- RbO4Br (space group Pnma), neutral H in an interstitial position, 48-atom supercell, referenced to the pure elements: rev-vdW-DF2 (remark: doubtful: it includes the strain energy of another functional's geometry) formation energy -0.73 eV
- Nb6FeCo (space group Pm-3): r2SCAN meta-GGA nearest neighbours (Nb–Nb) 2.54 Å, nearest neighbours (Nb–Co) 2.84 Å, nearest neighbours (Nb–Fe) 2.84 Å
- Cu2Pb4Se3S2 (space group C2/m): r2SCAN meta-GGA volume 25.4 Å³ per atom
- K4SiS4 (space group P42/nmc): r²SCAN+rVV10 energy above hull 20 meV/atom, cohesive energy 3.68 eV/atom, density 2.08 g/cm³
- Pd2CuAg3 (space group P-1): r2SCAN meta-GGA mean Bader basin volume (Pd) 16.4 Å³, mean Bader basin volume (Cu) 12.4 Å³, mean Bader basin volume (Ag) 15.9 Å³
- IrRh2ZrB (space group P4/mmm): r2SCAN meta-GGA formation energy -0.76 eV per atom
- C12H12N4 (space group C2/c): r²SCAN+SOC valence spin splitting 0.00 meV, valence spin splitting coefficient α 0.00 eV Å, conduction spin splitting 0.00 meV, conduction spin splitting coefficient α 0.00 eV Å
- lanthanum(III) sulfate (space group C2/c): r2SCAN meta-GGA field gradient Vzz (La) -4.93 ×10²¹ V/m², field gradient's asymmetry (La) 0.17, quadrupole coupling size (La) 24.6 MHz, highest NQR line (La) 5.25 MHz
- TlKS3 (space group Cmc21): r²SCAN+rVV10 mean electron effective mass 0.40 electron masses
- InKP2S7 (space group C2): HSE06 hybrid DFT calculated least direct gap 3.20 eV, calculated band gap with spin-orbit coupling 3.20 eV
- SnCuPdTi (space group F-43m): r2SCAN meta-GGA states at the Fermi level 0.48 per eV per atom
- C11H11FO2 (space group P21): r²SCAN+rVV10 mean Bader basin volume (C) 9.1 Å³, mean Bader basin volume (H) 6.1 Å³, mean Bader basin volume (O) 14.5 Å³, mean Bader basin volume (F) 15.7 Å³
- BTeF (space group Amm2): HSE06+D3 (remark: without LO-TO splitting) highest zone-center phonon frequency 1311 cm⁻¹
- Pt3PdLa2P4 (space group P-4m2): r2SCAN meta-GGA calculated band gap with spin-orbit coupling 0.00 eV
- Zn2Ba2P3 (space group C2/m), temp. 300 K: r²SCAN+rVV10 median speed (heat carriers along the worst direction) 1.7 km/s, median lifetime (heat carriers along the worst direction) 7.1 ps
- La2GeTe (space group R-3m): r²SCAN+rVV10 elastic constant (C11) 101 GPa, elastic constant (C12) 30.4 GPa, elastic constant (C13) 40.8 GPa, elastic constant (C33) 88.1 GPa, elastic constant (C44) 46.9 GPa, elastic constant (C14) 18.2 GPa